Computed values

Task: estimate the r2SCAN result for Nd2Cu2Cd in P4/mbm.
Answer: density of states at the Fermi energy 0.87 per eV per atom

Q: What does PET-MAD-S 1.6 (machine-learned potential) give for the Hf$_\text{Zr}$ defect in Al$_{3}$Zr in C2/m, no. 12 (on 1 of 8 sublattice sites)?
A: The substitutional energy is 0.4 eV.

Task: estimate the r2SCAN result for MoRbCsO$_{4}$ in P2$_{1}$/m, no. 11.
Answer: E_above_hull 26 meV/atom, cohesion energy 4.89 eV/atom and volumetric mass density 4.17 g/cm³

Q: What does r2SCAN+rVV10 give for ZnAs$_{2}$F$_{8}$ in C2/c, no. 15?
A: The E_above_hull is 97 meV/atom, the cohesion energy is 3.64 eV/atom and the volumetric mass density is 3.95 g/cm³.

Q: What does r2SCAN give for Ni$_{2}$SiAs in Pbca, no. 61?
A: The enthalpy of formation is -0.4 eV/atom.

Q: What does r2SCAN give for In$_{2}$Pd$_{8}$Po in P4/mmm, no. 123?
A: The enthalpy of formation is -0.4 eV/atom.

Task: estimate the r2SCAN+rVV10 result for SnCa$_{3}$I$_{8}$ in R$\bar{3}$m, no. 166.
Answer: electric field gradient V$_{zz}$ at Sn 0.65 ×10²¹ V/m² and (V$_{xx}$ − V$_{yy}$)/V$_{zz}$ at the Sn site 0.00

Q: What does r2SCAN give for NiCr$_{2}$B$_{2}$ in Immm, no. 71?
A: The average phonon frequency is 383 cm^-1, the first-moment Debye temperature is 735 K, the largest gap in the phonon spectrum is 123 cm^-1, the zero-point energy correction is 71.2 meV/atom and the mass-specific isochoric heat capacity at 298 K is 0.505 kJ/(kg K).

Task: estimate the r2SCAN result for Sn$_{6}$Ag$_{3}$La$_{2}$ in Cmcm, no. 63.
Answer: density of states at the Fermi energy 0.39 per eV per atom

Q: What does r2SCAN give for Cr$_{4}$CuSe$_{8}$ in F$\bar{4}$3m, no. 216?
A: The net magnetic moment μ is 0.8 μB/atom.

Task: estimate the r2SCAN+rVV10 result for KNp2I6 in P-31m.
Answer: volume 46 A^3/atom

Q: What does r2SCAN give for V$_{3}$CSb in Cmcm, no. 63?
A: The V 3d PDOS per atom integrated over occupied states is 4.0, the vanadium 3d band centre (filled states only, Fermi level at zero) is -2.21 eV, the C 2p PDOS per atom integrated over occupied states is 3.4, the carbon 2p band centre (filled states only, Fermi level at zero) is -4.49 eV, the Sb 5s PDOS per atom integrated over occupied states is 1.5 and the antimony 5s band centre (filled states only, Fermi level at zero) is -10.74 eV.